Task: estimate the r2SCAN+rVV10 result for TlGdBr6 (F222).
Answer: computed electronic band gap 2.11 eV